{"compound": "Ti4NbC4N", "space_group": "Imm2", "method": "DFT (r2SCAN)", "total spin moment per formula unit [μB]": 0.00}
{"compound": "Mn3W2B5", "space_group": "Cmcm", "method": "DFT (r2SCAN)", "total spin moment per formula unit [μB]": 0.00}
{"compound": "ScCuBaS3", "space_group": "P2_1/m", "method": "HSEsol", "total spin moment per formula unit [μB]": 0.00}
{"compound": "MnZn7Mg24Te32", "space_group": "P-43m", "method": "r²SCAN+rVV10", "remark": "the magnetic order is undecided", "total spin moment per formula unit [μB]": 5.00}
{"compound": "Be2CuNaAs2", "space_group": "P4/nmm", "method": "HSEsol", "total spin moment per formula unit [μB]": 0.00}
{"compound": "AuHgPS4", "space_group": "C2", "method": "r²SCAN+D4", "total spin moment per formula unit [μB]": 0.00}
{"compound": "GeMnO3", "space_group": "R-3", "method": "rev-vdW-DF2", "remark": "other calculations of this phase find no net moment", "total spin moment per formula unit [μB]": 3.0}
{"compound": "Cu3Cd", "space_group": "P63/mmc", "method": "DFT (r2SCAN)", "total spin moment per formula unit [μB]": 0.00}